DFT results

Crystal	Space group	Theory	Result
Ga<sub>2</sub>AgTe<sub>3</sub>I	Cm	r2SCAN+rVV10	average volume per atom 32.5 Å3/atom
BiLaTe	Pnma	r2SCAN+rVV10 shifted to the HSE06 gap	real part of the refractive index for E ∥ a at 589 nm 5.66; refractive index n<sub>b</sub> at 589 nm 4.60; refractive index along the c axis at 589 nm 4.26